r2SCAN meta-GGA gives tetragonal RuNi$_{3}$La$_{2}$Ge$_{4}$ [P$\bar{4}$m2, #115] a bare conduction-electron plasma energy E$_{p}$ of 3.57 eV, a minimum unscreened ħω_p over polarizations of 1.58 eV, a lowest volume plasmon energy E$_{p}$ of 15.49 eV, a solar energy absorption of an opaque layer of 45 %, a daylight transmission at 10 nm thickness of 28 % and a hyperbolic bandwidth of 0.00 eV.